{"formula": "MgTe", "sg": "R-3m, No. 166", "case": "temperature: 900, bands: hse06, carriers: electrons, doping: 19", "xc": "AMSET without the carriers' screening of phonons (r2SCAN's bands fitted to HSE06's, with spin-orbit coupling)", "electron mobility at 900 K (AMSET) [cm² V⁻¹ s⁻¹]": 13, "AMSET-calculated n-type mobility at 900 K along the axis with the second-highest mobility [cm² V⁻¹ s⁻¹]": 16, "relative contribution of polar optical phonons to electron scattering in the pure crystal at 900 K [%]": 97, "1/τ_POP (electrons, pure crystal, 900 K) [per ps]": 291.1, "AMSET-calculated mobility at 900 K for an electron concentration of 10¹⁹ cm⁻³ [cm² V⁻¹ s⁻¹]": 13, "electrical conductivity at an electron concentration of 10¹⁹ cm⁻³ and 900 K (AMSET) [S/cm]": 20}